r²SCAN run on Ti2RhAu (I4/mmm) finished: net magnetic moment μ = 0.00 μB/atom